Calculated properties

According to DFT (r2SCAN), C1 Mg1 N2 (R-3m) (-1.2% (0001) biaxial strain) has a theoretical band gap of 4.14 eV. At the r²SCAN+rVV10 level, CsRbK2Pt2 (P-3m1) shows a theoretical band gap of 1.75 eV. According to DFT (LDA), F1 Li1 (Fm-3m) (external pressure of 15 GPa) has a theoretical band gap of 10.46 eV. Experimentally, F1 Li1 (Fm-3m) at ambient pressure has a band gap of 13.6 eV (direct, at zone centre). According to hybrid DFT (HSE06), BaPb2Cl6 (P321) has a theoretical band gap of 4.14 eV.